Compound, Space group, System, Functional, Remark, Formation energy with the Fermi level at midgap [eV]
antipolar orthorhombic zirconia, -, "S substituting for O (S_O), site 8c at 0.13 0.71 0.37, in the growth that favours it most", r2SCAN with HSE06 band edges, further charges may be stable, 2.10
Sb2S3, C2/m, "Sb vacancy, site 4i at 0.13 0 0.49, in the growth that favours it most", r2SCAN+rVV10 with HSE06 band edges, -, 0.88